compound & space group & case & method & result \\
\hline
tetragonal Ce3Ga4Cl & I4/mcm, tetragonal & - & r²SCAN & energy above hull 0.0 meV/atom; cohesive energy 4.14 eV/atom; states at Fermi level 0.44 per eV per atom; unenhanced Sommerfeld coefficient 8.24 mJ/(mol K²); density 6.62 g/cm³ \\
monoclinic Sr2NiIn2 & C2/m, monoclinic & - & r²SCAN & energy above hull 81 meV/atom; cohesive energy 2.98 eV/atom; states at Fermi level 0.56 per eV per atom; unenhanced Sommerfeld coefficient 6.65 mJ/(mol K²); density 5.37 g/cm³ \\
orthorhombic LuNiAl2 & Cmcm, orthorhombic & - & PBEsol+DMFT & electronic heat capacity coefficient γ 4.064 mJ/(mol K²) \\
monoclinic CoIr & C2/m, monoclinic & - & r²SCAN & energy above hull 11 meV/atom; cohesive energy 5.91 eV/atom; states at Fermi level 0.92 per eV per atom; unenhanced Sommerfeld coefficient 4.32 mJ/(mol K²); density 16.29 g/cm³; formation energy with spin-orbit coupling 0.005 eV/atom \\
ScTeSe4 & C2/m & - & r2SCAN+rVV10 & energy above hull 109 meV/atom; cohesive energy 3.64 eV/atom; states at Fermi level 0.45 per eV per atom; unenhanced Sommerfeld coefficient 6.36 mJ/(mol K²); density 5.23 g/cm³; formation energy with spin-orbit coupling -0.717 eV/atom \\
Hf2Ni3Au & P4mm & - & r²SCAN & energy above hull 81 meV/atom; cohesive energy 5.49 eV/atom; states at Fermi level 0.37 per eV per atom; unenhanced Sommerfeld coefficient 5.28 mJ/(mol K²); density 13.44 g/cm³; formation energy with spin-orbit coupling -0.486 eV/atom \\
hexagonal VHfS4 & P-6m2, hexagonal & lattice fixed to that of WHfS4 & PBEsol+DMFT & electronic heat capacity coefficient γ 18.036 mJ/(mol K²) \\
monoclinic Eu3Ga2 & C2/c, monoclinic & - & r²SCAN & energy above hull 0.0 meV/atom; cohesive energy 2.92 eV/atom; states at Fermi level 0.84 per eV per atom; unenhanced Sommerfeld coefficient 9.95 mJ/(mol K²); density 6.95 g/cm³ \\